HSE run on Al4CON2 (Pm) finished: cell volume (Z = 1) = 85.92 Å³
HSE03 run on Gd2Co2Si5Ge (#38) finished: cell volume = 316.7 Å³, number of formula units Z = 2, volume per atom = 15.84 Å³
PET-OMat-S+D3(BJ) (machine-learned potential) run on LGSe (LiGaSe2) (#43) finished: cell volume = 729.2 Å³, number of atoms in the cell = 32, volume per atom = 22.79 Å³
r2SCAN+rVV10 run on CuTaO3 (#167) finished: cell volume (hexagonal axes) = 327.6 Å³, number of atoms in the cell = 30, volume per atom = 10.92 Å³
r²SCAN run on CaIn2P2 (R-3m) finished: cell volume (hexagonal axes) = 373.1 Å³, number of formula units Z = 3
HSE run on Cu2GaAlO4 (#60) finished: cell volume = 335.0 Å³, number of atoms in the cell = 32
GGA-PBE run on YNi3Si2 (P6/mmm) finished: cell volume = 84.48 Å³, number of atoms in the cell = 6, volume per atom = 14.08 Å³
PET-MAD-S 1.6 (machine-learned potential) run on Ga2Al2SbAs3 (#156) finished: cell volume (8 atoms) = 194.8 Å³
PBE+U run on TlCrSi2O6 (C222) finished: cell volume (Z = 2) = 320.0 Å³, volume per atom = 16.00 Å³
r2SCAN+D3(BJ) run on xenon (Xe) (#229) finished: cell volume (2 atoms) = 125.7 Å³
r²SCAN run on barium zirconium sulfide (BaZrS3) (#194) finished: cell volume = 258.3 Å³, number of formula units Z = 2
r²SCAN run on Sr5CaAl2O8F2 (#42) finished: cell volume = 991.4 Å³, number of atoms in the cell = 72
WC run on ScAl6GaAs8 (P3m1) finished: cell volume = 376.3 Å³, number of formula units Z = 1, volume per atom = 23.52 Å³
r²SCAN run on Sc2CrCo3 (#194) finished: cell volume = 173.8 Å³, number of formula units Z = 2, volume per atom = 14.48 Å³
RPBE run on Ti3VO8 (#115) finished: cell volume (12 atoms) = 141.2 Å³
PBE+D4 run on wurtzite GaBi (P63mc) finished: cell volume (Z = 2) = 128.9 Å³
SevenNet-l3i5 (machine-learned potential) run on Ca2ZrTeO6 (#12) finished: cell volume (Z = 2) = 278.2 Å³, volume per atom = 13.91 Å³
r2SCAN+rVV10 run on rubidium cadmium chloride (RbCdCl3) (#62) finished: cell volume = 531.4 Å³, number of atoms in the cell = 20
r²SCAN run on Sc3BN (#166) finished: cell volume (hexagonal axes) = 453.0 Å³, number of formula units Z = 6
GGA-PBEsol run on Li2VNbO6 (#225) finished: cell volume = 440.5 Å³, number of formula units Z = 4
SOGGA run on Cu2AuAg6Sn3 (#12) finished: cell volume (Z = 2) = 408.9 Å³, volume per atom = 17.04 Å³
r²SCAN run on Pt2AgCd4 (#166) finished: cell volume (hexagonal axes, Z = 3) = 405.7 Å³, volume per atom = 19.32 Å³
r2SCAN+U run on NiMnO2 (#166) finished: cell volume (hexagonal axes, 12 atoms) = 119.6 Å³
DFT-LDA run on FeCo2In (#123) finished: cell volume (Z = 1) = 49.38 Å³, volume per atom = 12.35 Å³
HISS run on Sn4SSe2Te (#12) finished: cell volume = 440.8 Å³, number of formula units Z = 2
DFT-LDA run on LiPtAl2 (#225) finished: cell volume = 214.4 Å³, number of formula units Z = 4
PET-OMat-S (machine-learned potential) run on HgZnSSe (#186) finished: cell volume = 201.8 Å³, number of atoms in the cell = 8
r²SCAN run on Hf2ZrN (Immm) finished: cell volume (Z = 2) = 141.4 Å³, volume per atom = 17.67 Å³
DFT-LDA run on MgWSe4 (#13) finished: cell volume = 269.5 Å³, number of atoms in the cell = 12, volume per atom = 22.46 Å³
r²SCAN run on La3Si2C2 (#139) finished: cell volume (14 atoms) = 303.3 Å³
r2SCAN+rVV10 run on yttrium monocarbide (YC) (#63) finished: cell volume (40 atoms) = 717.6 Å³
MACE-MPA-0 (machine-learned potential) run on KScNb2O6 (#121) finished: cell volume (Z = 2) = 250.5 Å³